Simulation summary

Q: What does r²SCAN give for Co5Ir3 (space group C2/c)?
A: The elastic tensor component C46 is -4.9 GPa.

Task: estimate the r²SCAN result for Ru5Ag3 (space group Amm2) (on the lattice of Ru5Rh3).
Answer: nearest-neighbor distance averaged over all atoms 2.487 Å and ⟨d⟩ from the Ag site to its 12 NNs 2.694 Å

Task: estimate the r²SCAN+rVV10 result for CaPb3Se3S (space group Pm-3m).
Answer: incompressibility 56 GPa

Q: What does r²SCAN give for Ni5Zn3 (space group Cmmm) (remark: metallic, and in good metals electrons carry most of the heat)?
A: The K/G is 2.64, the longitudinal sound velocity v_L is 5.49 km/s, the shear wave velocity is 2.75 km/s, the average speed of sound is 3.09 km/s, the Debye temp. is 410 K and the amorphous limit of the lattice thermal conductivity is 1.2 W m⁻¹ K⁻¹.

Task: estimate the r²SCAN shifted to the HSE06 gap result for BaBe2CdH8 (space group P-3m1).
Answer: long-wavelength refractive index 1.84, ε_∞ 3.38, 589 nm refractive index 1.89, zero-frequency electronic birefringence Δn(0) 0.039, birefringence Δn at 589 nm 0.041 and Abbe number (ν_d) 24

Q: What does r²SCAN with HSE06 band edges give for a vacancy on the O sublattice in Ba(ClO3)2·H2O (space group C2/c) (defect on 4e at 0, 0.8, 0.25, at the chemical potentials of the phases the host would decompose to) (remark: further charges may be stable)?
A: The formation energy in the 0 charge state with the Fermi level at the valence band maximum is 3.19 eV.

Q: What does r²SCAN give for WNiRh (space group Imm2)?
A: The Fermi-level DOS including spin-orbit effects is 0.68 per eV per atom and the binding energy per atom relative to free atoms (SOC included) is 5.93 eV/atom.

Q: What does r²SCANh give for CuSc31Se32S16 (space group C2/m)?
A: The calculated band gap in the presence of spin-orbit coupling is 0.88 eV, the ρ is 4.03 g/cm³ and the decomposition energy ΔE_d (compound minus competing phases) is 19 meV per atom.

Q: What does r²SCAN give for Eu3Ga2P4 (space group C2/c)?
A: The interband imaginary permittivity ε″ at 3 eV is 9.8 and the interband imaginary permittivity ε″ at 5 eV is 12.

Q: What does r²SCAN+U give for Cs8Fe2O7 (space group P21/c)?
A: The electric field gradient (EFG) V_zz at iron nuclei is 4.00 ×10²¹ V/m² and the η of the EFG at Fe is 0.51.

Task: estimate the r²SCAN+rVV10 shifted to the HSE06 gap result for SrPb4S5 (space group Immm).
Answer: calculated offset of the absorption onset above the band gap 0.16 eV, lowest photon energy with direct absorption coefficient α_dir ≥ 10 μm⁻¹ 2.30 eV, optical absorption coefficient for vertical transitions at a wavelength of 589 nm 6.6 per μm and photovoltaic efficiency limit of a 0.5 μm film from direct optical transitions 27.8 %

Q: What does r²SCAN+SOC give for electron transport in InSeF (space group C2/m)?
A: The absolute Seebeck coefficient S(T = 300 K) at doping level N = 1e+18 cm⁻³ is -317 μV/K, the absolute Seebeck coefficient S(T = 300 K) at doping level N = 1e+19 cm⁻³ is -139 μV/K and the absolute Seebeck coefficient S(T = 300 K) at doping level N = 1e+20 cm⁻³ is -38 μV/K.

Task: estimate the r²SCAN result for NaTlO2 (space group R-3m).
Answer: high-frequency dielectric constant ε_∞ (r2SCAN) 4.68

Task: estimate the r²SCAN result for Pt4AuZn (space group P4/mmm).
Answer: elastic tensor component C11 359 GPa, elastic tensor component C12 136 GPa, elastic tensor component C13 189 GPa, elastic tensor component C33 270 GPa, elastic tensor component C44 59.4 GPa and elastic tensor component C66 38.0 GPa

Q: What does r²SCAN+U+rVV10 give for CsNaVCl6 (space group C2)?
A: The net magnetization is 0.11 μB/atom.

Task: estimate the HLE16 result for the (010) surface of YInSe3 (space group P21/m) (14.5 Å film).
Answer: surface EA 4.65 eV